Q: What does optB86b-vdW give for CoNi (No. 166)?
A: The total spin moment is 2.24 μB/formula unit.

Task: estimate the r2SCAN result for La₂MgO₄ (No. 139).
Answer: magnetic moment 0.00 μB/formula unit